Calculated properties

formula  space group  functional  magnetic moment [μB/formula unit]
Al₃C  #11  r2SCAN  0.00